Calculated properties

Al1 Br3 Cs2 F3 Na1 (space group Fmm2, no. 42) was studied in DFT (PBEsol), where its hole mass (harmonic mean over directions) equals 1.007 m_e and its highest zone-centre vibration of the computed cell equals 733.3 cm⁻¹.
Within r2SCAN with HSE06 band edges, the point defect V_As in As2 Ge1 Mg1 (space group I-42d, no. 122) is found to have a transition level above valence band (+1/0) of 0.36 eV, a transition level below conduction band (+1/0) of 1.15 eV, a transition level above valence band (0/-1) of 0.56 eV and a transition level below conduction band (0/-1) of 0.95 eV.
K1 O18 Ru3 Sr5 Ta2 (space group R3, no. 146) was studied in DFT (r2SCAN), where its calculated band gap equals 0.24 eV.
Within DFT (r2SCAN), In4 Rh4 Y3 (space group Immm, no. 71) is found to have an interband ε2 (3 eV) of 10 and an interband ε2 (5 eV) of 5.4.
A (100)-oriented surface of Ca4 Ge3 Ni4 (space group Cmcm, no. 63) (top layer Ca4 Ge3 Ni4, then Ca4 Ge3 Ni4) was studied in DFT (r2SCAN), where its surface energy equals 1.17 J/m².
Interstitial O in Ba2WO3F4 (space group Cc) was studied in r2SCAN with HSE06 band edges, where its zero phonon line (electron capture at charge +1) equals 3.75 eV, its relaxation energy (electron capture at charge +1) equals 1.62 eV, its mean phonon energy (electron capture at charge +1) equals 76 meV, its lower bound on the Huang Rhys factor (electron capture at charge +1) equals 21.3, its classical barrier to nonradiative capture (electron capture at charge +1) equals 0.70 eV and its emission peak if radiative (electron capture at charge +1) equals 2.13 eV.
Within DFT (r2SCAN), C1 N1 S1 Sc3 (space group P-3m1, no. 164) is found to have an electrons per atom (filled shells, Sc 3d) of 1.6, a band centre from the Fermi level (filled shells, Sc 3d) of -2.68 eV, an electrons per atom (filled shells, C 2p) of 3.4, a band centre from the Fermi level (filled shells, C 2p) of -1.18 eV, an electrons per atom (filled shells, N 2p) of 4.3 and a band centre from the Fermi level (filled shells, N 2p) of -3.82 eV.
Mg2NiPd (space group P4/mmm) was studied in DFT (r2SCAN), where its absorption of a small sphere in water (400 to 700 nm) equals 23 μm²/μm³ and its absorption of a small sphere in water (700 to 1350 nm) equals 4.9 μm²/μm³.
Gd1 Np1 O5 (space group C2/c, no. 15) was studied in hybrid DFT (HSE06), where its calculated band gap equals 3.00 eV.
Ga1 Li1 Se2 (space group Pna21, no. 33) was studied in DFT (r2SCAN), where its mean on site force constant (Li) equals 43 N/m, its mean on site force constant (Ga) equals 159 N/m and its mean on site force constant (Se) equals 123 N/m.
Within DFT (r2SCAN), Sr2BiRhO6 (space group C2/m) is found to have an electron density of states mass of 2.2 m_e, an effective density of conduction states at 300 K of 8.4e+19 per cm³, a distance to the next conduction band of 2.01 eV, a hole mass of 2.0 m_e, a hole density of states mass of 2.1 m_e and an effective density of valence states at 300 K of 7.8e+19 per cm³.
rhombohedral KNbO3 (space group R3m) was studied in DFT (PBEsol), where its lowest optical phonon at the zone centre (negative if imaginary) equals 176.7 cm⁻¹, its mean electronic relative permittivity equals 5.521, its long-wavelength refractive index (mean over directions) equals 2.350 and its birefringence (extraordinary less ordinary index) equals -0.091. Experimentally, KNbO3 (Amm2) has an electronic permittivity of 4.69, a refractive index of 2.2 (single crystal, at 633 nm) and a size of the birefringence of 0.1478 (single crystal).